DFT-HSE06 gives Ag9Pt [P4/mmm] a volume of 17.4 Å3/atom.
DFT-r2SCAN gives Y5SiS5 [C2/m] an ε1 at 633 nm of 5.3 and an ε2 at 633 nm of 5.8.
DFT-r2SCAN gives Ra2NiCoS4 [P4mm] an electronic DOS at the Fermi energy of 0.17 per eV per atom.
DFT-r2SCAN predicts that B19 VPt has an elastic constant C11 of 429 GPa, an elastic constant C12 of 81.1 GPa, an elastic constant C13 of 151 GPa, an elastic constant C22 of 483 GPa, an elastic constant C23 of 109 GPa and an elastic constant C33 of 413 GPa.
r²SCAN+rVV10 predicts that RbSnI2Br [P21/m] has a principal component of the electric field gradient at the rubidium site of -1.45 ×10²¹ V/m², an asymmetry parameter of the electric field gradient at Rb of 0.04, a Rb NQCC (absolute value) of 4.69 MHz, a highest Rb NQR frequency of 2.34 MHz, a principal component of the electric field gradient at the tin site of -9.77 ×10²¹ V/m² and an asymmetry parameter of the electric field gradient at Sn of 0.10.
r²SCAN with HSE06 band edges gives the point defect Cl_O in strontium selenite (SrSeO3) [P21/m] (site 2e at 0.83 0.25 0.89, in the growth that favours it most) an E_form (EF at midgap) of 2.02 eV.
DFT-PBEsol predicts that Yb2Sc2O [P4/mmm] (at 8 GPa) has an average DOS within approximately ±0.2 eV of the Fermi level of 1.110 states/eV per atom.
r²SCAN+rVV10 gives C14H16N2S [P-1] a bulk-to-shear modulus ratio of 1.82, a compressional wave velocity of 3.60 km s⁻¹, a shear wave velocity of 2.03 km s⁻¹, an average sound velocity of 2.25 km s⁻¹, a θ_Debye of 321 K and a minimum lattice thermal conductivity κ_min of 0.97 W/(m·K).
DFT-r2SCAN predicts that Y3N2S [P-3m1] has a mean Y Bader volume of 13.8 Å³, a mean N Bader volume of 16.9 Å³ and a mean S Bader volume of 24.8 Å³.
r²SCAN+U+rVV10 gives vanadium oxydibromide (VOBr2) [Immm] a shear modulus of 31.7 GPa, an E of 77.3 GPa, a Poisson's ratio σ of 0.22, a mass per unit volume of 4.51 g/cm3, an inverse volume compressibility of 27.2 GPa and a universal anisotropic index of 7.7.
DFT-HSE06 predicts that MnFe2Si [Fm-3m] (remark: doubtful) has a lowest zone-center optical phonon frequency (negative if imaginary) of -328.8 cm^-1.
r²SCAN with HSE06 band edges predicts that the point defect V_Zn in silver zinc phosphate (AgZnPO4) [P21/c] (remark: further charges may be stable) has an ε(-/2-) − Ev of 2.32 eV and an Ec − ε(-/2-) of 1.27 eV.
DFT-r2SCAN gives the (221) surface of V3Co [Pm-3n] (no spin) a work function Φ of 3.94 eV.
r²SCAN + spin-orbit coupling gives CB electrons in CuScTe2 [C2/m] (remark: The undoped crystal's own electrons and holes change the coefficient by 10 μV/K or more up to 10¹⁹ per cm³ at 300 K, up to 10²⁰ at 600 K and up to 10²⁰ at 900 K, and the second set's often at heavier doping and lower temperature too. Those values, of which some even have their sign reversed, hang on the gap, and on giving electrons and holes the same relaxation time. r2SCAN usually makes a gap too narrow. HSE06 gives these bands a gap of 0.48 eV) a thermoelectric power (TEP) at 900 K with doping of 1e+18 per cubic centimetre of 48 μV/K, a thermoelectric power (TEP) at 900 K with doping of 1e+19 per cubic centimetre of 30 μV/K, a thermoelectric power (TEP) at 900 K with doping of 1e+20 per cubic centimetre of -133 μV/K and a thermoelectric power (TEP) at 900 K with doping of 1e+21 per cubic centimetre of -154 μV/K.
r²SCAN+U gives Na2MoReO6 [P21/c] a volume of 11.4 Å3/atom.
DFT-r2SCAN predicts that Al3N2As [I-4m2] has an average DOS within approximately ±0.2 eV of the Fermi level of 0.047 states/eV per atom.
r²SCAN+U gives Li6CoV(CO3)2(PO4)2 [Pm] a Néel temperature TN of 3.8 K, a MFA critical temperature Tc of 15 K and a Curie–Weiss temperature of -15 K.
DFT-r2SCAN predicts that potassium hexafluororhenate(IV) (K2ReF6) [P-3m1] has a Re NQCC (absolute value) of 382 MHz, a highest Re NQR frequency of 115 MHz, a principal component of the electric field gradient at the fluorine site of 10.5 ×10²¹ V/m² and an asymmetry parameter of the electric field gradient at F of 0.09.
DFT-r2SCAN gives PdAuGa2 [C2/m] a n(Ga 4p) per atom summed over filled states of 2.0 and a barycentre of the filled part of the Ga 4p band referenced to the Fermi energy of -3.74 eV.
DFT-PBEsol gives Hf6VCrMn8 [I4/mmm] (remark: doubtful; without LO-TO splitting) an ω_max(Γ) of 300 cm^-1.
DFT-r2SCAN predicts that CrFe5Al6 [Cmmm] has a net magnetization of 0.00 T and a spin polarization of the density of states at the Fermi level of 17 %.
DFT-HSE06 gives C_B–Al_B in h-boron nitride [P63/mmc] (remark: some electrons of Al_B–C_B(-2) may be the host's own; the host may rearrange around Al_B–C_B(-2)) a net magnetic moment of the defect with charge -2 of 1 μB.
DFT-r2SCAN predicts that CrPt8Zn2 [C2/m] has a volume of 14.8 Å3/atom.
DFT-r2SCAN predicts that ZnPtIrO6 [P-31c] has a mean vibrational frequency of 375 cm^-1, a Debye temperature from the first moment of the phonon density of states of 720 K, a width of the largest phonon bandgap of 96 cm^-1, a zero-point energy correction of 69.8 meV per atom and a gravimetric heat capacity at constant volume (298 K) of 0.304 J/g·K.
DFT-r2SCAN gives K3ReClF6 [P4/mbm] a hole mass parallel to the c-axis of 17 m_e.
DFT-r2SCAN predicts that MgTa3B8 [P6/mmm] has a reflectivity at 450 nm of 50 %, a reflectivity at 550 nm of 51 %, a reflectivity at 633 nm of 61 % and a reflectivity at 650 nm of 63 %.
DFT-r2SCAN predicts that calcite-type strontium carbonate [R-3c] has an effective mass of holes in the a–b plane of 2.9 m_e and a hole mass parallel to the c-axis of 6.4 m_e.
DFT-r2SCAN predicts that Zr3Cu4Si4 [Immm] has an interband imaginary permittivity ε″ at 3 eV of 14 and an interband imaginary permittivity ε″ at 5 eV of 12.
r²SCAN+rVV10 gives glassy SiSrOxNy (Si:Sr = 84:16, O:N = 26:74) (remark: a learned potential made the glass) a mass density ρm of 3.181 g/cm3, an E of 151.526 GPa, a mean coordination of the cations of 4.466, a bond length (mean) of 1.982 Å and an energy of formation ΔEf of -1.595 eV/atom.
r²SCAN+rVV10 predicts that glassy Si0.56Mg0.44O1.56 (remark: a learned potential made the glass; this method failed its lab check; its conductivities tend to be low) has a κ at 300 K in the Allen-Feldman model of 1.07 W/(m·K) and an α(300 K) of 0.493 mm²/s.
DFT-PBEsol predicts that RuPSe [P21/c] (at 6 GPa) has a lowest zone-center optical phonon frequency (negative if imaginary) of 135.5 cm^-1.
HSE06 + spin-orbit coupling predicts that TeSe2 [R-3m] has an intrinsic Seebeck coefficient at 300 K with DOS scattering of -519 μV/K, an intrinsic Seebeck coefficient at 600 K with DOS scattering of -261 μV/K and an intrinsic Seebeck coefficient at 900 K with DOS scattering of -177 μV/K.